compound	symmetry	system	measured	functional	remark	result
Sr$_{3}$O$_{2}$(AsO$_{4}$)	Cmc2$_{1}$	-	-	r2SCAN and HSE06	-	clamped-ion dielectric permittivity ε(∞) 4.79; ionic dielectric constant 5.48; refractive index 2.19; Δn 1.305; reflectance R (hν < E$_{g}$) 0.139; α$_{el}$ 22.2 Å³ per formula unit
LiCuPdCl6	P42nm	-	-	HSE06	-	largest magnitude of the magnetisation integrated over one Cu-centred atomic sphere 0.64 μ_B; largest magnitude of the magnetisation integrated over one Pd-centred atomic sphere 0.55 μ_B
Zr$_{5}$CoPt$_{2}$	Pbam	-	-	r²SCAN	-	CIELAB lightness 78; CIE 1976 a* coordinate 0.00; CIELAB b* 3; CIELAB chroma 3
YTi$_{2}$O$_{5}$	Pmn2$_{1}$	-	-	r2SCAN+U	-	ΔE$_{f}$ -3.4 eV per atom
hafnium tin carbide MAX phase	-	-	bulk modulus 169 GPa (MAX phase)	vdW-DF-cx	-	bulk modulus B$_{0}$ 151 GPa
YHf5	P-62m	-	-	r²SCAN	-	number of interstitial electrons per formula unit 0.06
FrCrF$_{6}$	C2/m	-	-	r2SCAN+U	-	electron effective mass m* 24.00 m_0
ScZrTaO$_{6}$	P4$_{2}$nm	electrons in the conduction band	-	r2SCAN with spin–orbit coupling	-	Seebeck coefficient at 900 K and a carrier concentration of 1e+18 cm⁻³ -813 μV K⁻¹; Seebeck coefficient at 900 K and a carrier concentration of 1e+19 cm⁻³ -615 μV K⁻¹; Seebeck coefficient at 900 K and a carrier concentration of 1e+20 cm⁻³ -417 μV K⁻¹; Seebeck coefficient at 900 K and a carrier concentration of 1e+21 cm⁻³ -220 μV K⁻¹
C14H14CdCl2N2O4	P-1	-	-	r2SCAN+rVV10	-	E$_{hull}$ 154 meV per atom; atomisation energy per atom 4.89 eV per atom; D$_{calc}$ 2.00 g cm⁻³
YRuAl$_{3}$	Pm$\bar{3}$m	Mössbauer signal from 99Ru nuclei	-	r²SCAN	-	Ru isomer shift δ (vs. Ru metal) -0.27 mm/s; Ru quadrupole coupling constant 0.21 mm/s; electric field gradient (EFG) V$_{zz}$ at ruthenium nuclei 2.66 ×10²¹ V/m²; asymmetry parameter η of the Ru EFG tensor 0.00
C2H10CdCl4N2	P21/c	-	-	r2SCAN+rVV10	-	elastic modulus c$_{46}$ -0.3 GPa
I-copper tungsten sulfide	-	Cu-site Mg	-	r2SCAN+rVV10 with HSE06 band edges	-	zero-phonon line (ZPL) for hole capture at q = 0 1.43 eV; structural relaxation energy after a defect of charge 0 captures a hole 0.02 eV; E$_{em}$ (radiative h⁺ capture, initial charge 0) 1.41 eV; spectral width of the emission at T = 300 K (h⁺ capture, initial q = 0) 0.08 eV
Hg (mercury)	Cmmm	-	-	r²SCAN	-	first-neighbor distance r(Hg–Hg) 2.97 Å
C6H6Al2F2O4	P-1	-	-	r2SCAN+D3(BJ)	-	electron effective mass m* 1.40 m_0
TlBiSnBr$_{6}$	P4$_{2}$nm	-	-	r2SCAN+rVV10	-	per-atom electron population of the occupied Sn(5s) states 1.9; tin 5s band centre (filled states only, valence band top at zero) -5.30 eV; per-atom electron population of the occupied Sn(5p) states 1.4; per-atom electron population of the occupied Br(4p) states 5.4; bromine 4p band centre (filled states only, valence band top at zero) -2.38 eV
Hf$_{2}$GeAs$_{3}$	P$\bar{4}$m2	-	-	r²SCAN	-	calculated band gap with SOC 0.00 eV
PbTi$_{3}$O$_{7}$	C2/c	-	PbTi3O7 (monoclinic, P21/m): density 5790 kg/m³, or 5.79 g/cm³	r²SCAN	-	D$_{calc}$ 5.93 g cm⁻³; E$_{hull}$ (compound itself excluded from the hull) 73 meV per atom; atomisation energy per atom 6.25 eV per atom
B6O	Cmcm	-	-	r²SCAN	-	per-atom electron population of the occupied B(2p) states 2.1; boron 2p band centre (filled states only, valence band top at zero) -4.56 eV; per-atom electron population of the occupied O(2p) states 4.6; oxygen 2p band centre (filled states only, valence band top at zero) -7.13 eV
amorphous hafnium zirconium niobium oxide (Zr/(Hf+Zr+Nb) = 0.15, Nb/(Hf+Zr+Nb) = 0.14)	-	-	-	r2SCAN+rVV10	a learned potential made the glass	material density 8.236 g cm⁻³; elastic modulus 144.042 GPa; ⟨CN_cation⟩ 6.430; bond length (mean) 2.100 Å; formation energy E$_{f}$ -3.593 eV per atom
Bi$_{3}$O$_{4}$Cl	C2/c	-	-	r²SCAN	-	root-mean-square displacement of bismuth atoms along a at 298 K 0.099 Å; root-mean-square displacement of bismuth atoms along b at 298 K 0.096 Å; rms displacement of Bi along c at 298 K 0.098 Å; root-mean-square displacement of oxygen atoms along a at 298 K 0.124 Å; root-mean-square displacement of oxygen atoms along b at 298 K 0.124 Å; rms displacement of O along c at 298 K 0.114 Å
C$_{24}$H$_{14}$O$_{4}$	P$\bar{1}$	-	-	HSE06	-	calculated band gap 3.5 eV
Cs$_{2}$NiF$_{6}$ (cesium hexafluoronickelate(IV))	Fm$\bar{3}$m	-	-	PET-OMat-S (machine-learned potential)	-	average volume per atom 21 Å3/atom
GaSb2Te2Cl4	P-1	-	-	r2SCAN+rVV10	-	average QTAIM atomic volume of Ga 10.6 Å3; average QTAIM atomic volume of Sb 29.5 Å3; average QTAIM atomic volume of Te 37.0 Å3; average QTAIM atomic volume of Cl 31.8 Å3
β-germanium disulfide	-	-	-	HSE06, with r2SCAN's spin-orbit correction	-	calculated bandgap of the photodiode absorber 3.47 eV